DFT results

At the r²SCAN+U+rVV10 level, cesium copper manganese bromide (Cs$_{3}$Cu$_{2}$MnBr$_{8}$) (P$\bar{3}$m1) shows a density of states at the Fermi level of 0.39 per eV per atom.

According to r2SCAN, intermetallic Ti$_{8}$CoAu$_{3}$ (P4/mmm) has a density of states at the Fermi level of 0.47 per eV per atom.

According to r2SCAN, intermetallic ScPd$_{4}$Ga$_{3}$ (R$\bar{3}$m) has a density of states at the Fermi level of 0.38 per eV per atom.

At the r2SCAN level, intermetallic La$_{3}$ZnSn (C2/m) shows a density of states at the Fermi level of 0.74 per eV per atom.

According to r2SCAN, NaCaTlPb (F-43m) has a density of states at the Fermi level of 0.016 per eV per atom.

At the r2SCAN level, yttrium scandium selenide (YSc$_{2}$Se$_{4}$) (P2/m) shows a density of states at the Fermi level of 0.30 per eV per atom.

At the r2SCAN level, Ag$_{2}$CuSiS$_{4}$ (I$\bar{4}$) shows a density of states at the Fermi level of 0.65 per eV per atom.

At the r2SCAN level, intermetallic Ag$_{6}$Zn$_{2}$Ga$_{3}$ (R$\bar{3}$m) shows a density of states at the Fermi level of 0.27 per eV per atom.

According to r2SCAN, copper indium germanide (Cu$_{6}$InGe) (P$\bar{6}$m2) has a density of states at the Fermi level of 0.29 per eV per atom.

According to r2SCAN, intermetallic La$_{9}$Mg$_{5}$Ni$_{4}$ (P4/mmm) has a density of states at the Fermi level of 0.84 per eV per atom.

At the r2SCAN level, intermetallic Y$_{4}$Mg$_{3}$Pt$_{2}$ (P2/m) shows a density of states at the Fermi level of 0.69 per eV per atom.

At the r2SCAN level, intermetallic Ni$_{6}$Rh$_{2}$Pt (C2/m) shows a density of states at the Fermi level of 1.09 per eV per atom.

According to r2SCAN, Ta4C2SbAs (P-6m2) has a density of states at the Fermi level of 0.43 per eV per atom.

According to r2SCAN, lanthanum rhodium copper arsenide (La$_{2}$RhCu$_{3}$As$_{4}$) (P$\bar{4}$m2) has a density of states at the Fermi level of 0.50 per eV per atom.

According to r²SCAN+U, Yb2V2O7 (Fd-3m) has a density of states at the Fermi level of 0.55 per eV per atom.

According to r2SCAN, Hf$_{6}$GeSb$_{2}$ (P$\bar{6}$2m) has a density of states at the Fermi level of 0.30 per eV per atom.

According to r2SCAN, intermetallic Y$_{2}$Zn$_{7}$Al (P$\bar{4}$m2) has a density of states at the Fermi level of 0.43 per eV per atom.

According to r2SCAN, V2Cr8Fe (C2/m) has a density of states at the Fermi level of 0.47 per eV per atom.

At the r2SCAN level, intermetallic TiTaMn$_{4}$ (F$\bar{4}$3m) shows a density of states at the Fermi level of 0.88 per eV per atom.

According to r2SCAN, zirconium rhodium silicide (Zr$_{3}$Rh$_{2}$Si$_{3}$) (Cmcm) has a density of states at the Fermi level of 0.65 per eV per atom.

At the r2SCAN level, MgScHf2N4 (Imma) shows a density of states at the Fermi level of 0.14 per eV per atom.

At the r2SCAN level, Ni6InTe2 (I4mm) shows a density of states at the Fermi level of 0.53 per eV per atom.

According to r2SCAN, MgPd2 (C2/m) has a density of states at the Fermi level of 0.31 per eV per atom.

According to r2SCAN, lutetium nickel boride (Lu$_{3}$Ni$_{7}$B$_{2}$) (P6$_{3}$/mmc) has a density of states at the Fermi level of 0.45 per eV per atom.